{"formula": "Sr3Ag2", "sg": "R-3, #148", "xc": "DFT (r2SCAN)", "highest phonon energy [meV]": 15}
{"formula": "Nb3N2", "sg": "R-3c, #167", "xc": "DFT (r2SCAN)", "highest phonon energy [meV]": 73}
{"formula": "HfTa2", "sg": "P63/mmc, #194", "xc": "DFT (r2SCAN)", "highest phonon energy [meV]": 27}
{"formula": "Zr10Ga6N", "sg": "P-31m, #162", "xc": "DFT (r2SCAN)", "highest phonon energy [meV]": 52}
{"formula": "aluminum tetraoxycarbide", "sg": "Cmc21, #36", "case": "electron carriers", "xc": "PBEsol on HSE06 bands", "highest phonon energy [meV]": 119}
{"formula": "CaMg2Au4", "sg": "I4/mmm", "xc": "DFT (r2SCAN)", "highest phonon energy [meV]": 47}
{"formula": "Ba5Al5Sn", "sg": "P-6m2, #187", "xc": "PBEsol with spin–orbit coupling", "highest phonon energy [meV]": 40}
{"formula": "MgNi2Sb", "sg": "Fm-3m, #225", "xc": "PBEsol with spin–orbit coupling", "highest phonon energy [meV]": 36}